Calculated properties

potassium promethium holmium telluride K2PmHoTe4 (space group P2/m) / r²SCAN+rVV10 / volume per atom 35.5 A^3/atom
YNi4ZnSn2 intermetallic (space group R-3m) / r²SCAN / CIELAB lightness 78 / a* -1 / CIE b* 15 / metric chroma C*_ab 15
Sr2Cu2ZnO2S2 (space group I4/mmm) / HSE06 / formation energy -1.58 eV per atom
ScZr2Ru2 intermetallic (space group Cmcm) / r²SCAN / mean Bader charge on scandium atoms 1.50 e / mean Bader charge on zirconium atoms 1.00 e / mean Bader charge on ruthenium atoms -1.75 e